DFT results

| formula | space group | functional | remark | result |
|---|---|---|---|---|
| Ca3La2Au2 | C2/m | r2SCAN meta-GGA | - | net magnetic moment 0.00 μB/formula unit |
| CoTaC2 | Pnma | DFT (PBE) | - | net magnetic moment 0.00 μB per formula unit |
| TlBr2 | I41/a | r2SCAN+rVV10 | - | total magnetic moment 0.00 μB per formula unit |
| Ag8Bi7GaF32 | C2/m | r2SCAN0 | - | magnetic moment per formula unit 0.00 μB |
| CeB2C2 | P4/mbm | DFT (PBE) | other calculations of this phase find no net moment | total magnetic moment 0.67 μB per formula unit |
| L10 FePt | P4/mmm | vdW-DF-cx | - | net moment 3.24 μB/formula unit |
| ScCuSn | P63mc | r2SCAN meta-GGA | - | magnetic moment 0.00 μB/formula unit |
| MnNi4Be2Bi | P4/nmm | r2SCAN+rVV10 | - | magnetic moment 0.00 μB/formula unit |
| Ba4CaCu2Cr4F28 | C2 | r2SCAN+U | the magnetic order is undecided | magnetic moment 8.00 μB per formula unit |
| Cs6VSiF14 | Cmmm | PBE+U | another spin order may be lower | total spin moment 0.99 μB/formula unit |
| thallium tetracyanoborate (TlBC4N4) | I41/a | r2SCAN meta-GGA | - | magnetic moment per formula unit 0.00 μB |
| Co9Ni2Ir | P-62m | DFT-LDA | another spin order may be lower | total magnetic moment 15.76 μB/formula unit |
| SnGeO4 | Cmmm | HSE06 hybrid DFT | - | total spin moment 0.00 μB/formula unit |
| Ba(ClO3)2·H2O | C2/c | r2SCAN+rVV10 | - | total spin moment 0.00 μB/formula unit |
| AgHgCd2InTeS4 | C2221 | r2SCAN+rVV10 | - | magnetic moment per formula unit 0.00 μB |
| RhCu | Pmma | r2SCAN meta-GGA | another spin order may be lower | magnetic moment per formula unit 0.93 μB |
| CuCo2Ni | I-4m2 | rMS-RPBEl | another spin order may be lower | total magnetic moment 4.27 μB per formula unit |
| zirconium dibromide (ZrBr2) | P63/mmc | r2SCAN+D4 | - | magnetic moment 0.00 μB per formula unit |
| YPaO4 | I41/amd | r2SCAN meta-GGA | - | net moment 0.00 μB/formula unit |
| Ba2BiSb2 | Immm | DFT (PBE) | - | total spin moment 0.00 μB/formula unit |
| Mn3RuSi | R3m | r2SCAN meta-GGA | - | net moment 0.00 μB/formula unit |
| Na3La9Gd4Ru4I20 | P1 | r2SCAN meta-GGA | - | total spin moment 0.00 μB/formula unit |
| NaAgO2 | C2/m | r2SCAN meta-GGA | - | net moment 0.00 μB/formula unit |
| Gd3GaSb3 | Cmce | PBE+U | another spin order may be lower | total magnetic moment per formula unit 21.94 μB |
| Fe7Si2O12 | C2/c | HSE06 hybrid DFT | - | magnetic moment per formula unit 30.00 μB |
| LaCuGe2 | Cmcm | r2SCAN meta-GGA | - | net moment per formula unit 0.00 μB |
| Ni3CdZn4 | I-42m | r2SCAN+rVV10 | - | total magnetic moment 0.00 μB/formula unit |
| EuIrGa3 | I4mm | r2SCAN meta-GGA | - | net magnetic moment 0.00 μB/formula unit |
| VW3O8 | Immm | r2SCAN-L | another spin order may be lower | total spin moment 0.77 μB/formula unit |
| MnOsSi2 | P21 | mTASK | another spin order may be lower | magnetic moment per formula unit 3.01 μB |
| Cs2HgTe2 | Ibam | DFT (PBE) | - | net magnetic moment per f.u. 0.00 Bohr magnetons |
| Y3VO6 | R-3 | r2SCAN meta-GGA | the magnetic order is undecided | total magnetic moment per formula unit 2.0 μB |